Simulation summary

| crystal | space group | method | formation energy per atom [eV atom⁻¹] |
|---|---|---|---|
| MnSn5Se6 | #12 | r²SCAN+rVV10 | -0.49 |
| Y5NiIn2 | #55 | r2SCAN meta-GGA | -0.43 |